First-principles data

formula  space group  method  remark  magnetic moment [μB/formula unit]
YLiSiO4  Pbcn  HSE06  -  0.00
CoMoN2  P63mc  MS1  another spin order may be lower  2.40
AmLa3Li2Sb2O12  P1  r2SCAN  -  6.0
PtGeS  Pca21  HSE06  -  0.00
Pb8CdB6O18  R-3  r2SCAN  -  0.00
Ni2MnCaP2  P-3m1  r2SCAN  -  3.9
TaHfCP  P63mc  r2SCAN  -  0.00
CoV2C  R3m  r2SCAN  another spin order may be lower  1.01
IrRhSr  Imma  r2SCAN  -  0.00
NiCrI5  Cm  r2SCAN+rVV10  -  0.00
NbNaB4  P6/mmm  r2SCAN  -  0.00
Mg2BaLi2Ge2  R-3m  rev-vdW-DF2  -  0.00
Al3B2P5O20  C2  r2SCAN  -  0.00
TaFeLaBaO6  Cm  r2SCAN  another spin order may be lower  4.0
Tl4(OCN)Cl3  P4mm  r2SCAN  -  0.00
SnLi2TeO6  Pnn2  HSE06+D3  -  0.00
Sr3AsF3  Pm-3m  r2SCAN+rVV10  -  0.00
BaRe4O12  Im-3m  r2SCAN  -  0.00
AlScBr4Cl2  C2  r2SCAN+rVV10  -  0.00
nickel chromate  P2/c  HSE06  -  0.00
YPd2Si2  I4/mmm  PBEsol  -  0.00
Ni4Nb3Be7  Cmcm  PBE  -  0.00
Cu4KTe4  R-3m  r2SCAN  -  0.00
Cr2Bi2Cs2O7  C2/m  r2SCAN  -  0.00